Calculated properties

SrAu2Al2 [I4/mmm] was studied in DFT (PBEsol), where its cell volume V (10 atoms) equals 210.3 Å³.